Simulation summary

LaGa4 (Imma)
functional: DFT-r2SCAN
CIE 1976 lightness: 88
color coordinate a*: -1
color parameter b*: 3
CIELAB chroma: 3

LaAu3Al3 (Pmmn, #59)
functional: DFT-r2SCAN
CIE 1976 lightness: 77
color coordinate a*: 4
color parameter b*: 2
CIELAB chroma: 4

MgCrB4 (P6/mmm, #191)
functional: DFT-r2SCAN
CIE 1976 lightness: 72
color coordinate a*: 4
color parameter b*: -2
CIELAB chroma: 4

MgAg6Ga5 (C2/m, #12)
functional: DFT-r2SCAN
CIE 1976 lightness: 92
color coordinate a*: -1
color parameter b*: 1
CIELAB chroma: 1

Mg2FeRh4Sn (P4/mmm, #123)
functional: DFT-r2SCAN
CIE 1976 lightness: 79
color coordinate a*: -1
color parameter b*: -2
CIELAB chroma: 2

antiperovskite Mn3RhN (Pm-3m, #221)
functional: DFT-r2SCAN
CIE 1976 lightness: 77
color coordinate a*: 0.00
color parameter b*: 0.00
CIELAB chroma: 0.00

La3PtIn3Ge2 (P-62m, #189)
functional: DFT-r2SCAN
CIE 1976 lightness: 77
color coordinate a*: 4
color parameter b*: 0.00
CIELAB chroma: 4

Ta4Ru2N (Fd-3m, #227)
functional: DFT-r2SCAN
CIE 1976 lightness: 78
color coordinate a*: 2
color parameter b*: 5
CIELAB chroma: 5

Ti4PdSi (P4/mcc, #124)
functional: DFT-r2SCAN
CIE 1976 lightness: 77
color coordinate a*: 4
color parameter b*: 1
CIELAB chroma: 4

LuMn2Ge2 (I4/mmm, #139)
functional: DFT-r2SCAN
CIE 1976 lightness: 73
color coordinate a*: 0.00
color parameter b*: -1
CIELAB chroma: 1

Er10Ru10C19 (Cm, #8)
functional: DFT-r2SCAN
CIE 1976 lightness: 71
color coordinate a*: 0.00
color parameter b*: -1
CIELAB chroma: 1

Zr3Cu4Ge4 (Immm, #71)
functional: DFT-r2SCAN
CIE 1976 lightness: 76
color coordinate a*: 0.00
color parameter b*: -3
CIELAB chroma: 3